Q: What does r2SCAN, against HSE06's band edges give for the point defect K_Ba in cubic Ba2GeHfO6 in No. 225?
A: The dopant acceptor level above the valence-band top is 0.53 eV and the defect's deepest level, from the nearer band edge is 0.53 eV.